compound; space group; functional; remark; energy relative to the Pmmn phase [meV per atom]
MoNi3; P63/mmc; LDA (VWN); doubtful: it includes the strain energy of another functional's geometry; 63.70